{"compound": "CuN3", "space_group": "I41/amd", "method": "r2SCAN+rVV10 and r2SCAN", "mean electronic permittivity": 6.74}